## PtNiF2 in R-3m
hybrid DFT (HSE06) results
theoretical E_g: 0.0 eV

## RhZn13 in C2/m, (001) facet, top layer a half-occupied layer of Zn, then Zn and 2 Zn
DFT (r2SCAN) results
E_vac − E_F: 4.2 eV

## ZrIrSn in P-62c
DFT (r2SCAN) results
Fermi-level density of states g(E_F) in the presence of SOC: 0.33 per eV per atom

## Mn16TiSi15O48 in P1
PBE0 results
enthalpy of formation: -2.6 eV per atom

## lanthanum rhodate in Pnma
DFT (r2SCAN) results
n-type DOS effective mass: 5.0 m0
effective density of states in the conduction band at 300 K: 2.8e+20 per cm³
energy difference between the first and second conduction bands: 0.00 eV
valence-band hole effective mass: 2.2 m0
valence-band density-of-states effective mass: 2.2 m0
effective density of states at the valence band edge at 300 K: 7.9e+19 per cm³

## amorphous C55H45 at 2.090 g/cm³
r²SCAN+rVV10 results
remark: a learned potential made the glass; the glass is under strong stress; this method failed its lab check; its conductivities tend to be low
thermal conductivity at 600 K from Allen-Feldman theory: 1.84 W/m·K

## NiCuIn in Amm2
AM05 results
enthalpy of formation: 0.0 eV per atom

## film of La10Si8O3(10-10) (P6/mmm) on SnNb2O6(100) (C2/c)
r²SCAN+rVV10 with HSE06 band edges results
remark: this method failed a lab check: a barrier's change between two metals on one substrate
Φ_Bn: 0.59 eV
Φ_Bp: 1.89 eV

## NaSr2AcTe2Se2 in P2/m, +3% uniaxial strain along [010], other dimensions held
DFT (r2SCAN) results
strain energy: 6.672 meV atom⁻¹
applied uniaxial stress (σ > 0 for tension): 2.046 GPa

## Al(100) (Fm-3m) on Sr3SnO(100) (Pm-3m)
r²SCAN+rVV10 results
ideal work of separation: 1.41 J m-2
shortest distance across the interface: 3.31 Å
contact potential: 1.44 eV

## MnCr2SnO6 in R3, at 300 K
r²SCAN+U results
phonon thermal conductivity (κ_ph): 16 W/m·K
k_L (no isotope scattering): 16 W/m·K
κ_L at 100 nm grain size: 7.3 W/m·K
lattice contribution to the thermal diffusivity: 5.5 mm²/s
C_V/V: 2.89 MJ/(m³ K)
heat-capacity-weighted anharmonic phonon linewidth as a percentage of frequency: 1.1

## LaMg3Bi3 in R-3, Ca on La's site
hybrid DFT (HSE06) results
(0/-) charge transition level above the VBM: 0.01 eV
(0/-) charge transition level below the CBM: 1.03 eV

## barium digermanate in Cmce, La_Ba
r²SCAN with HSE06 band edges results
(+/0) charge transition level above the VBM: 3.88 eV
(+/0) charge transition level below the CBM: 0.02 eV

## C5H7CdCl2NO2 in P2_12_12_1
r²SCAN+rVV10 results
enthalpy of formation: -0.5 eV per atom

## ordered Ga0.5Al0.5Sb in R3m, neutral V_Sb, site 3a at 0 0 0.63, Sb-rich
r²SCAN+rVV10 results
unrelaxed defect formation energy: 4.02 eV

## Ba2OS in R-3m
r²SCAN+rVV10 results
distance to the convex hull: 85 meV atom⁻¹
E_coh: 5.15 eV per atom
ρ_calc: 5.11 g/cm3

## LaSc2Ir2 in I4/mmm
DFT (r2SCAN) results
unscreened plasma energy of the conduction electrons: 3.52 eV
lowest of the three principal unscreened plasma energies: 3.40 eV
energy of the lowest-lying plasmon: 11.30 eV
solar absorptivity of the opaque material: 46 %
VLT (10 nm film): 26 %
hyperbolic window width: 0.00 eV

## CsNdS2 in R-3m
hybrid DFT (HSE06) results
theoretical E_g: 2.9 eV

## Ni3BeSi4 in R-3m
DFT (r2SCAN) results
K_0: 181 GPa

## Ra4ZrRu3O12 in R-3m, 99Ru Mössbauer spectrum
DFT (r2SCAN) results
average Mössbauer isomer shift (IS) referenced to ruthenium metal: -0.26 mm/s

## a-La2O3-ZrO2 (40.8 mol% La2O3, balance ZrO2)
r²SCAN+rVV10 results
remark: a learned potential made the glass
optical relative permittivity ε_opt: 4.40
static relative permittivity: 25.6

## AgB4O6F in C2
DFT (r2SCAN) results
elastic modulus c44: 3.7 GPa
elastic modulus c55: 4.6 GPa
elastic modulus c66: 55.9 GPa
elastic modulus c15: 9.6 GPa
elastic modulus c25: 8.1 GPa
elastic modulus c35: 1.4 GPa

## ordered Mg0.8Zn0.2O in C2/m, Zn_Mg, site 4i at 0.4 0 0.6, in the growth that favours it most
r²SCAN with HSE06 band edges results
E_form at the VBM (q = 0): 0.29 eV

## vanadyl arsenate in P4/nmm, on the lattice of VPO5
r²SCAN+D3(BJ) results
photon energy at which the absorption coefficient reaches 10 μm⁻¹: 3.227 eV
optical reflectance for 589 nm light: 17.10 %
refractive index at a wavelength of 589 nm: 2.410
k at 589 nm: 0.000
refractive index at a wavelength of 193 nm: 2.030
k at 193 nm: 1.587